Calculated properties

crystal  space group  method  unit cell volume [Å³]  number of atoms in the cell  volume per atom [Å³]
Cs₂CuAsO₄  P2₁/m, No. 11  r2SCAN meta-GGA  339.0  16  21.19